Computed values

| Crystal | Space group | Theory | Drude plasma frequency [eV] | Square root of the mean-square Fermi velocity [×10⁵ m/s] | ρλ [×10⁻¹⁶ Ω m²] | ħω_p,min [eV] | ħω_p (max) [eV] | ρλ along the most favorable axis [×10⁻¹⁶ Ω m²] |
|---|---|---|---|---|---|---|---|---|
| Y4Al2O | I4/mmm | DFT-r2SCAN | 1.64 | 2.88 | 58.4 | 1.52 | 1.87 | 50.6 |
| Sc3Cu4Ge2Si2 | Immm | DFT-r2SCAN | 3.16 | 5.78 | 30.2 | 2.34 | 3.76 | 23.9 |